Task: estimate the r2SCAN result for the (01-12) surface of In2(CN2)3 (R-3c) (ending in N over C).
Answer: outer atoms move out from slab middle (N) -0.13 Å

Task: estimate the HSE06 result for RbFeF6 (rubidium iron fluoride) (R-3m).
Answer: calculated band gap 4.0 eV

Task: estimate the PBEsol result for Mg2SnGeN4 (Pmn21) (-0.5% uniaxial strain along [100]).
Answer: lowest optical phonon at the zone centre (negative if imaginary) 100.7 cm⁻¹, mean electronic relative permittivity 5.653 and long-wavelength refractive index (mean over directions) 2.378

Task: estimate the r2SCAN result for Sc2IrAgC (scandium iridium silver carbide) (P4/mmm).
Answer: reflectance (450 nm) 39 %, reflectance (550 nm) 50 %, reflectance (633 nm) 49 % and reflectance (650 nm) 49 %

Q: What does r²SCAN+rVV10, against HSE06's band edges give for interstitial Cl in In3AlAs4 (P-43m)?
A: The defect's donor level, below the conduction-band bottom is 0.26 eV, the defect's acceptor level, above the valence-band top is 0.77 eV and the defect's deepest level, from the nearer band edge is 0.26 eV.

Q: What does r2SCAN give for intermetallic MgRh5 (Cmmm)?
A: The mean Bader basin volume (Mg) is 4.9 Å³ and the mean Bader basin volume (Rh) is 15.9 Å³.

Task: estimate the r2SCAN result for SrZr(AsO4)2 (C2/m).
Answer: elastic constant (C11) 69.9 GPa, elastic constant (C12) 41.0 GPa, elastic constant (C13) 24.9 GPa, elastic constant (C22) 178 GPa, elastic constant (C23) 52.6 GPa and elastic constant (C33) 102 GPa

Q: What does r²SCAN+U give for AgCoPdO4 (Imma) (at 300 K)?
A: The cubic forces at classical thermal displacements percent of harmonic is 14, the four phonon percent of heat carrying phonons scattering is 9 and the tunnelling percent of conductivity is 3.